Computed values

## La3Pd4Sn7 (C2/m)
DFT-r2SCAN results
volume: 23.7 Å³/atom

## Sc$_{3}$ZnC (#74)
DFT-r2SCAN results
mean Bader basin volume (Sc): 12.2 Å³
mean Bader basin volume (Zn): 34.7 Å³
mean Bader basin volume (C): 18.3 Å³

## InAs(110) contacted by WC(10-10)
r2SCAN+rVV10 with HSE06 band edges results
remark: this method failed a lab check: a barrier's change between two metals on one substrate
electron barrier: -0.529 eV
hole barrier: 0.820 eV

## Eu$_{2}$OsH$_{6}$ (#225)
DFT-r2SCAN results
formation energy: -0.67 eV/atom